Calculated properties

1. hcp ruthenium, under uniaxial strain of -2% in the [11̄00] direction: PBEsol (remark: doubtful: the k-mesh, or the interpolation on it, may be too coarse) lowest optical phonon at the zone centre (negative if imaginary) 197.0 cm⁻¹
2. CsZnBiF₆ (P312), (101̄0)-plane biaxial strain: -0.5%: r2SCAN lowest optical phonon at the zone centre (negative if imaginary) -58.37 cm⁻¹, mean electronic relative permittivity 2.214, long-wavelength refractive index (mean over directions) 1.488